crystal, space group, method, remark, unit cell volume [Å³], number of formula units Z
trigonal NiAu5Ga2Bi2, "P3m1, no. 156", PET-OMat-S (machine-learned potential), doubtful: it relaxed to a cell whose proportions differ from the given one's by over 8%, 221.9, 1